Simulation summary

formula	symmetry	system	functional	vacuum work function [eV]
NaCdGe	P21/c	(011) surface	DFT (r2SCAN)	2.73